Computed values

r²SCAN+rVV10 run on Cs3LiPu2Br9 (space group P-3m1, trigonal) finished: convex hull distance ΔE_hull = 0.0 meV atom⁻¹, cohesive energy (E_coh) = 3.63 eV atom⁻¹, N(EF) = 0.40 per eV per atom, bare linear specific-heat coefficient γb = 14.2 mJ/(mol K²), mass density = 4.95 g/cm³, E_form (SOC) = -1.949 eV atom⁻¹
a learned potential, harmonic, on a structure that the potential relaxed and DFT didn't run on Rh4Zn3Sn (space group P4/mmm, tetragonal) finished: upper-to-lower edge frequency ratio of the lowest phonon band gap (machine-learning potential, 1 if no gap) = 1, EZP (ML potential) = 31.4 meV atom⁻¹, vibrational entropy at 298 K from a machine-learning potential = 256.8 J/(mol K)
DFT-r2SCAN run on Mn5SiB2 (space group I4/mcm) finished: convex hull distance ΔE_hull = 12 meV atom⁻¹, cohesive energy (E_coh) = 4.50 eV atom⁻¹, N(EF) = 0.52 per eV per atom, bare linear specific-heat coefficient γb = 9.84 mJ/(mol K²), mass density = 6.65 g/cm³
DFT-r2SCAN run on LuCuO2 (space group P6_3/mmc, hexagonal) finished: heat capacity at 50 K and constant volume = 23.2 J/(mol K), heat capacity at 100 K and constant volume = 42.8 J/(mol K), heat capacity at 200 K and constant volume = 68.0 J/(mol K), heat capacity at 298 K and constant volume = 81.2 J/(mol K), heat capacity at 600 K and constant volume = 94.0 J/(mol K), heat capacity at 1000 K and constant volume = 97.6 J/(mol K)
PBEsol+DMFT at 600 K with a fixed double counting run on Ti4MoCo (space group Cmmm, orthorhombic) finished: magnetic-ion PDOS normalized to the total DOS at the poorer DMFT gap edge (0 when the gap is absent or determined by a wide band) = 0.00 %, electronic heat capacity coefficient by DMFT = 30.48 mJ/(mol K²)
DFT-r2SCAN run on HfCrSi (space group P-62m, hexagonal) finished: cohesive energy (E_coh) = 5.43 eV atom⁻¹, N(EF) = 0.33 per eV per atom, bare linear specific-heat coefficient γb = 2.37 mJ/(mol K²), mass density = 9.19 g/cm³, E_form (SOC) = -0.588 eV atom⁻¹
DFT-r2SCAN run on Fe6GeSi (space group P4/mmm, tetragonal) finished: heat capacity at 50 K and constant volume = 27.2 J/(mol K), heat capacity at 100 K and constant volume = 96.8 J/(mol K), heat capacity at 200 K and constant volume = 161.6 J/(mol K), heat capacity at 298 K and constant volume = 180.8 J/(mol K), heat capacity at 600 K and constant volume = 194.4 J/(mol K), heat capacity at 1000 K and constant volume = 197.6 J/(mol K)
DFT-r2SCAN run on Mn3Ni2RhP3 (space group Amm2, orthorhombic) finished: convex hull distance ΔE_hull = 14 meV atom⁻¹, cohesive energy (E_coh) = 4.51 eV atom⁻¹, N(EF) = 0.34 per eV per atom, bare linear specific-heat coefficient γb = 7.20 mJ/(mol K²), mass density = 7.09 g/cm³
r²SCAN+U run on MgInCrO4 (space group P4_122, tetragonal) finished: heat capacity at 50 K and constant volume = 12.6 J/(mol K), heat capacity at 100 K and constant volume = 41.3 J/(mol K), heat capacity at 200 K and constant volume = 97.3 J/(mol K), heat capacity at 298 K and constant volume = 129.5 J/(mol K), heat capacity at 600 K and constant volume = 161.0 J/(mol K), heat capacity at 1000 K and constant volume = 169.4 J/(mol K)
PBEsol+DMFT run on HfFeGa5 (space group P4/mmm, tetragonal) finished: Sommerfeld parameter γ = 7.483 mJ/(mol K²)
DFT-r2SCAN run on LaCuAu (space group P-6m2, hexagonal) finished: convex hull distance ΔE_hull = 5 meV atom⁻¹, cohesive energy (E_coh) = 4.35 eV atom⁻¹, N(EF) = 0.60 per eV per atom, bare linear specific-heat coefficient γb = 4.23 mJ/(mol K²), mass density = 9.79 g/cm³, E_form (SOC) = -0.620 eV atom⁻¹
DFT-r2SCAN run on Ce7Ni3 (space group P63mc) finished: convex hull distance ΔE_hull = 96 meV atom⁻¹, cohesive energy (E_coh) = 4.31 eV atom⁻¹, N(EF) = 1.92 per eV per atom, bare linear specific-heat coefficient γb = 45.2 mJ/(mol K²), mass density = 7.79 g/cm³ [observed: Sommerfeld coefficient = 9170 mJ/(mol K²) (Th7Fe3 type, low-temperature value, specific heat)]
DFT-r2SCAN run on Ca4Al2Sn5 (space group P2/m, monoclinic) finished: convex hull distance ΔE_hull = 76 meV atom⁻¹, cohesive energy (E_coh) = 3.38 eV atom⁻¹, N(EF) = 0.27 per eV per atom, bare linear specific-heat coefficient γb = 7.2 mJ/(mol K²), mass density = 4.32 g/cm³, E_form (SOC) = -0.487 eV atom⁻¹
r²SCAN, quasi-harmonic to first order, at constant pressure, with the electrons' part, if any run on CsB2C12 (space group P6/m, hexagonal) finished: constant-pressure heat capacity Cp at 300 K computed with the r2SCAN functional = 156 J/(mol K)
PBEsol+DMFT run on CaTiMnP2 (space group I-4m2) finished: Sommerfeld parameter γ = 15.615 mJ/(mol K²)
r²SCAN+rVV10 run on BaSr3Ir (space group Pmn21) finished: convex hull distance ΔE_hull = 22 meV atom⁻¹, cohesive energy (E_coh) = 3.27 eV atom⁻¹, N(EF) = 0.65 per eV per atom, bare linear specific-heat coefficient γb = 7.65 mJ/(mol K²), mass density = 4.36 g/cm³, E_form (SOC) = -0.115 eV atom⁻¹